DFT results

Task: estimate the r²SCAN result for Gd5Fe2B6 (01-12) in R-3m (Gd termination above GdB2).
Answer: WF 2.50 eV

Q: What does r²SCAN give for Sc2Pd3Si5 in Ibam?
A: The interband imaginary permittivity ε″ at 3 eV is 15 and the interband imaginary permittivity ε″ at 5 eV is 8.0.